Simulation summary

- MgAu4Ga (Cmmm): r2SCAN meta-GGA mean Bader basin volume V_Bader of Mg 5.4 Å^3, mean Bader basin volume V_Bader of Au 21.2 Å^3, mean Bader basin volume V_Bader of Ga 12.8 Å^3
- LaYUO6 (P-31c): r2SCAN meta-GGA mean Bader basin volume V_Bader of La 19.9 Å^3, mean Bader basin volume V_Bader of Y 12.8 Å^3, mean Bader basin volume V_Bader of U 14.4 Å^3, mean Bader basin volume V_Bader of O 16.1 Å^3